First-principles data

CsWN2F (P4/mmm, tetragonal) by r²SCAN => unit cell volume 73.75 Å³, number of formula units Z 1
SiC (P3m1, trigonal) by GFN1-xTB (tight binding) => unit cell volume 142.9 Å³, number of atoms in the cell 12
TaMo3C2N2 (P3m1, trigonal) by r²SCAN => unit cell volume 83.52 Å³, number of atoms in the cell 8, volume per atom 10.44 Å³
BaSrHfNbO6 (F-43m, cubic) by r²SCAN => volume of the conventional unit cell 554.8 Å³, number of atoms in the cell 40
IrCoAl2 (P4/mmm) by CHGNet 0.3.0 (machine-learned potential) => volume of the unit cell (Z = 1) 50.91 Å³
Mg2CdZn3S6 (P3m1, trigonal) by PBEsol => unit cell volume 254.2 Å³, number of atoms in the cell 12
NbPt2 (Immm, orthorhombic) by HSEsol => volume of the conventional unit cell 91.90 Å³, number of atoms in the cell 6
Sr3Al2O6 (I4/mmm, tetragonal) by r²SCAN => unit cell volume (Z = 2) 283.6 Å³